compound & space group & system & theory & least vertical distance from the electrons' band to the next, near its edge, in HSE06, up to 5 eV [eV] \\
\hline
AgZnGaSe$_3$ & Cm & - & HSE06 & 1.93 \\
Ca$_2$TiS$_4$ & Pbam & carriers: electrons & HSE06 & 0.00 \\
Zn4Se3S & R3m & - & HSE06 & 1.09 \\
AgZn$_2$InS$_4$ & I$\bar{4}$2m & - & HSE06 & 1.96 \\
Mg$_2$TaN$_3$ & Cmc2$_1$ & - & HSE06 & 0.74 \\